DFT results

Within HSE06+SOC, mobile holes (h⁺) in PbO [Pnma, no. 62] is found to have a (S²σ/τ)_max at T = 300 K subject to abs(S) ≥ 100 μV/K of 6.3 ×10¹⁰ W/(m K² s). Si₀.₇₂Ca₀.₂₈O₁.₃₁₆N₀.₂₆₉ glass was studied in r2SCAN+rVV10 (remark: a learned potential made the glass), where its 300 K min. thermal conductivity (Cahill-Pohl) equals 1.1 W/m·K, its high-temperature k_min from the Cahill model equals 1.3 W/m·K, its vL equals 6.14 km/s and its transverse sound velocity equals 3.42 km/s. FeAlF5 [Immm] was studied in r2SCAN+U and HSE06, where its band center of the strongest IR absorption equals 628 1/cm, its maximum IR mode intensity equals 635 km/mol, its ΣI_IR equals 2283 km/mol and its highest polar LO phonon frequency equals 787 1/cm. Within r2SCAN+U, Na₂BaWF₈ [P-1, no. 2] is found to have an enthalpy of formation of -3.17 eV atom⁻¹. Within HSE06+SOC, mobile holes (h⁺) in In₂TeSe₂ [C2/m, no. 12] is found to have a Seebeck coefficient (1e+18 cm⁻³ doping, 300 K) of 531 μV/K, a Seebeck coefficient (1e+19 cm⁻³ doping, 300 K) of 333 μV/K and a Seebeck coefficient (1e+20 cm⁻³ doping, 300 K) of 136 μV/K. Within HISS, the (010) surface of Ag2GaS3 [Cc] (17.9 Å film) is found to have an average DOS within approximately ±0.2 eV of the Fermi level of 0.471 states/eV per atom. Ge₂₂Se₁₃S₆₅ glass was studied in r2SCAN+rVV10 (remark: a learned potential made the glass; this method failed its lab check; its conductivities tend to be low), where its κAF at 600 K equals 0.160 W/m·K. ordered HgS₀.₂₅Te₀.₇₅ [C2/m, no. 12] was studied in PBEsol, where its average DOS within approximately ±0.2 eV of the Fermi level equals 0.495 states/eV per atom. Within DD-RSH-CAM, indium-site tin in chalcopyrite AgInTe₂ is found to have a (0/+) charge transition level above the VBM of 1.02 eV and a donor ionization energy (0/+) of 0.24 eV. Within r2SCAN+U, Ca₂CoNbO₆ [P2₁/c, no. 14] (for T = 300 K) is found to have a frequency at 50% cumulative lattice thermal conductivity for 100 nm grains of 100 1/cm and a frequency at 90% cumulative lattice thermal conductivity for 100 nm grains of 313 1/cm. C₁₀H₁₁NO₂ [P-1, no. 2] was studied in r2SCAN+rVV10, where its elastic stiffness constant C24 equals 2.0 GPa, its elastic stiffness constant C25 equals 2.9 GPa, its elastic stiffness constant C26 equals 0.5 GPa, its elastic stiffness constant C34 equals 0.7 GPa, its elastic stiffness constant C35 equals -5.8 GPa and its elastic stiffness constant C36 equals 5.5 GPa. Pb₂CdSSe₂ [I4mm, no. 107] was studied in LAK (remark: doubtful: it includes the strain energy of another functional's geometry), where its enthalpy of formation equals -0.67 eV atom⁻¹. Zinc-site lithium in cubic Zn₂Ti₃O₈ (in the growth environment that most promotes this defect) was studied in r2SCAN with HSE06 band edges, where its formation energy (EF = Eg/2) equals 0.64 eV. ordered Mg₂Si₀.₅Ge₀.₅O₄ [I-4, no. 82] was studied in HSE06+BSE, where its lowest direct exciton binding energy equals 0.698 eV, its excitation energy of the lowest-lying bright excitonic state equals 4.915 eV and its refractive index n at 589 nm with electron-hole interaction equals 1.729. Within r2SCAN+rVV10, CsMgZnCl₅ [C2/c, no. 15] is found to have a principal EFG component Vzz at the Cs site of 6.92 ×10²¹ V/m², a ηQ(Cs) of 0.16, an absolute value of the nuclear quadrupole coupling constant of cesium of 0.574 MHz, a highest ν_NQR(Cs) of 0.123 MHz, a principal EFG component Vzz at the Mg site of -1.80 ×10²¹ V/m² and a ηQ(Mg) of 0.96. Within r2SCAN, chalcopyrite Ga₀.₅Al₀.₅As [I-42d, no. 122] is found to have a highest linear electro-optical (Pockels) coefficient of 1.89 pm/V, a largest EO figure of merit n³r of 56.8 pm/V and a largest n³r divided by the dielectric constant along the field of 4.87 pm/V. CsAgMnBr4 [P21/m] was studied in r2SCAN+SOC, where its magnetocrystalline anisotropy K equals 0.051 MJ/m³ and its magnetocrystalline energy equals 0.071 meV per magnetic atom. Within r2SCAN+U, GaCrMoO₆ [P4₂nm, no. 102] is found to have an elastic stiffness constant C11 of 286 GPa, an elastic stiffness constant C12 of 202 GPa, an elastic stiffness constant C13 of 148 GPa, an elastic stiffness constant C33 of 452 GPa, an elastic stiffness constant C44 of 111 GPa and an elastic stiffness constant C66 of 210 GPa. Within r2SCAN+rVV10, CmI₃ [R-3, no. 148] is found to have a Cm 6d PDOS per atom integrated over occupied states of 1.9, a Cm 5f PDOS per atom integrated over occupied states of 7.2, an occupied Cm 5f band center relative to the VBM of -2.55 eV, a number of electrons in occupied 5p states per I atom of 5.2 and an I 5p-band center vs. VBM (occupied states) of -1.35 eV. Within r2SCAN, Y₃Mg₃PtAl₂ [P-62m, no. 189] is found to have a small-sphere absorption in water over the 400–700 nm range of 24 μm²/μm³ and a small-sphere absorption in water over the 700–1350 nm range of 5.5 μm²/μm³. CdVO₃F [P2₁/m, no. 11] was studied in r2SCAN, where its number of electrons in occupied 2p states per F atom equals 5.7 and its F 2p-band center vs. VBM (occupied states) equals -2.86 eV. Within r2SCAN, Sc₅Ni₄Si₆ [Immm, no. 71] is found to have a ⟨V_Bader⟩(Sc) of 10.9 Å³, a ⟨V_Bader⟩(Ni) of 15.2 Å³ and a ⟨V_Bader⟩(Si) of 18.8 Å³. Ba₂Ca₂As₂O [I4/mmm, no. 139] was studied in r2SCAN+rVV10, where its Ba c-axis RMS displacement at 298 K equals 0.096 Å, its √⟨u_⊥c²⟩ of Ba at 298 K equals 0.101 Å, its Ca c-axis RMS displacement at 298 K equals 0.104 Å, its √⟨u_⊥c²⟩ of Ca at 298 K equals 0.089 Å, its As c-axis RMS displacement at 298 K equals 0.093 Å and its √⟨u_⊥c²⟩ of As at 298 K equals 0.092 Å. ordered Sr₀.₅Ca₀.₅Mg₂O₃ [C2/m, no. 12] was studied in rigid-ion Morse (force field), where its compression modulus equals 116 GPa. Within r2SCAN with HSE06 band edges, Cl on O's site in K4SnO4 [P-1] (site 2i at 0.13 0.66 0.58) is found to have a (0/+) charge transition level above the VBM of 3.00 eV, a donor ionization energy (0/+) of 1.00 eV, an acceptor ionization energy (-/0) of 3.31 eV and a (-/0) charge transition level below the CBM of 0.69 eV. Electrons in LiY3Si2O8F2 [C2/c] was studied in HSE06+SOC, where its Seebeck coefficient (1e+18 cm⁻³ doping, 600 K) equals -547 μV/K, its Seebeck coefficient (1e+19 cm⁻³ doping, 600 K) equals -350 μV/K, its Seebeck coefficient (1e+20 cm⁻³ doping, 600 K) equals -167 μV/K and its Seebeck coefficient (1e+21 cm⁻³ doping, 600 K) equals -52 μV/K. Within HSE06+SOC, mobile holes (h⁺) in BaLu₂O₄ [Fd-3m, no. 227] is found to have a peak τ-scaled power factor σS²/τ at 300 K of 30 ×10¹⁰ W/(m K² s), a peak τ-scaled power factor σS²/τ at 600 K of 49 ×10¹⁰ W/(m K² s) and a peak τ-scaled power factor σS²/τ at 900 K of 52 ×10¹⁰ W/(m K² s). Within r2SCAN, LaRhPdSn₂ [P4/nmm, no. 129] is found to have a small-sphere absorption in water over the 400–700 nm range of 21 μm²/μm³ and a small-sphere absorption in water over the 700–1350 nm range of 6.7 μm²/μm³. Ni₂Ir [Cmcm, no. 63] was studied in r2SCAN, where its volume equals 11.9 Å^3/atom. Within r2SCAN+rVV10 with HSE06 band edges, Nb₂GaC (0001) deposited on Cu₂MgSiSe₄ (110) (remark: this method failed a lab check: a barrier's change between two metals on one substrate) is found to have an electron barrier height of 0.70 eV and a hole barrier height of 1.41 eV. LaMnGeO₅ [P-1, no. 2] was studied in r2SCAN+U and HSE06, where its static relative permittivity equals 13.8. ordered AlP₀.₅Sb₀.₅ [I-42d, no. 122] was studied in PET-MAD-S 1.6 (machine-learned potential), where its average lattice thermal conductivity at 300 K equals 25.61 W/m·K, its κph(300 K) perpendicular to the c axis equals 26.27 W/m·K, its c-axis lattice thermal conductivity at 300 K equals 24.28 W/m·K and its direction-averaged lattice contribution to the thermal conductivity at 300 K with every element isotopically pure equals 25.92 W/m·K.